Calculated properties

crystal; space group; theory; remark; result
Pd2FeF8; C2/m; r²SCAN+U; -; "elastic stiffness C11 137 GPa; elastic stiffness C12 34.6 GPa; elastic stiffness C13 23.2 GPa; elastic stiffness C22 179 GPa; elastic stiffness C23 27.3 GPa; elastic stiffness C33 82.6 GPa"
MoOF3; Cm; r²SCAN+U+rVV10; -; "elastic stiffness C44 27.5 GPa; elastic stiffness C55 114 GPa; elastic stiffness C66 27.0 GPa; elastic stiffness C15 27.0 GPa; elastic stiffness C25 -0.5 GPa; elastic stiffness C35 28.7 GPa"
BiGeTe3; P-31m; r²SCAN+rVV10; -; "elastic stiffness C11 60.9 GPa; elastic stiffness C12 20.3 GPa; elastic stiffness C13 12.4 GPa; elastic stiffness C33 25.6 GPa; elastic stiffness C44 10.1 GPa; elastic stiffness C15 6.1 GPa"
FeGe2; C2/m; r²SCAN; -; "elastic stiffness C44 112 GPa; elastic stiffness C55 75.5 GPa; elastic stiffness C66 80.6 GPa; elastic stiffness C15 9.7 GPa; elastic stiffness C25 19.5 GPa; elastic stiffness C35 0.1 GPa"
Cu2O; Cmcm; r²SCAN; elastically unstable; "elastic stiffness C44 23.0 GPa; elastic stiffness C55 6.8 GPa; elastic stiffness C66 -2.5 GPa"
cotunnite-type PbBr2; Pnma; r²SCAN+rVV10; -; "elastic stiffness C11 38.7 GPa; elastic stiffness C12 25.7 GPa; elastic stiffness C13 15.1 GPa; elastic stiffness C22 43.5 GPa; elastic stiffness C23 22.0 GPa; elastic stiffness C33 38.8 GPa"
MgAu2In2; Pmmn; r²SCAN; -; "elastic stiffness C44 34.4 GPa; elastic stiffness C55 34.1 GPa; elastic stiffness C66 17.4 GPa"
Ru6TiSi5; Cmmm; r²SCAN; -; "elastic stiffness C11 440 GPa; elastic stiffness C12 233 GPa; elastic stiffness C13 155 GPa; elastic stiffness C22 431 GPa; elastic stiffness C23 154 GPa; elastic stiffness C33 515 GPa"
Ag(C4H4N2)(NO2); C2/c; r²SCAN+rVV10; -; elastic stiffness C46 2.8 GPa
Sr2CuAsP; Pmmn; r²SCAN+rVV10; -; "elastic stiffness C11 109 GPa; elastic stiffness C12 25.4 GPa; elastic stiffness C13 31.7 GPa; elastic stiffness C22 101 GPa; elastic stiffness C23 31.4 GPa; elastic stiffness C33 107 GPa"
A-site-ordered perovskite Co2LaBaO6; -; r²SCAN+U; -; "elastic stiffness C11 260 GPa; elastic stiffness C12 107 GPa; elastic stiffness C13 125 GPa; elastic stiffness C33 295 GPa; elastic stiffness C44 88.5 GPa; elastic stiffness C66 102 GPa"
Ga2GeS; I-42d; r²SCAN; -; "elastic stiffness C11 97.5 GPa; elastic stiffness C12 51.4 GPa; elastic stiffness C13 45.5 GPa; elastic stiffness C33 103 GPa; elastic stiffness C44 48.6 GPa; elastic stiffness C66 53.4 GPa"